Simulation summary

ordered MnGa0.5Al0.5 in P4/mmm, no. 123 by r2SCAN → absorption cross section per particle volume (C_abs/V) for a small sphere immersed in water, 400 to 700 nm 14 μm²/μm³, absorption cross section per particle volume (C_abs/V) for a small sphere immersed in water, 700 to 1350 nm 5.2 μm²/μm³
Pt4Y2P3 in I-4m2, no. 119 by r2SCAN → absorption cross section per particle volume (C_abs/V) for a small sphere immersed in water, 400 to 700 nm 14 μm²/μm³, absorption cross section per particle volume (C_abs/V) for a small sphere immersed in water, 700 to 1350 nm 5.4 μm²/μm³
AgPt2Sr5 in I4/mcm, no. 140 by r2SCAN → absorption cross section per particle volume (C_abs/V) for a small sphere immersed in water, 400 to 700 nm 36 μm²/μm³, absorption cross section per particle volume (C_abs/V) for a small sphere immersed in water, 700 to 1350 nm 7.5 μm²/μm³
Ga2BaAs in Cm, no. 8 by r2SCAN+rVV10 → absorption cross section per particle volume (C_abs/V) for a small sphere immersed in water, 400 to 700 nm 10 μm²/μm³, absorption cross section per particle volume (C_abs/V) for a small sphere immersed in water, 700 to 1350 nm 3.1 μm²/μm³
Sn7Au2Ni4 in C2/m, no. 12 by r2SCAN → absorption cross section per particle volume (C_abs/V) for a small sphere immersed in water, 400 to 700 nm 13 μm²/μm³, absorption cross section per particle volume (C_abs/V) for a small sphere immersed in water, 700 to 1350 nm 4.5 μm²/μm³
InNi5Se in P4/mmm, no. 123 by r2SCAN → absorption cross section per particle volume (C_abs/V) for a small sphere immersed in water, 400 to 700 nm 23 μm²/μm³, absorption cross section per particle volume (C_abs/V) for a small sphere immersed in water, 700 to 1350 nm 3.9 μm²/μm³
Ir2Ni5Mo2 in P-1, no. 2 by r2SCAN → absorption cross section per particle volume (C_abs/V) for a small sphere immersed in water, 400 to 700 nm 7.7 μm²/μm³, absorption cross section per particle volume (C_abs/V) for a small sphere immersed in water, 700 to 1350 nm 2.9 μm²/μm³
Nb5SrO8 in P4/m, no. 83 by r2SCAN → absorption cross section per particle volume (C_abs/V) for a small sphere immersed in water, 400 to 700 nm 17 μm²/μm³, absorption cross section per particle volume (C_abs/V) for a small sphere immersed in water, 700 to 1350 nm 4.7 μm²/μm³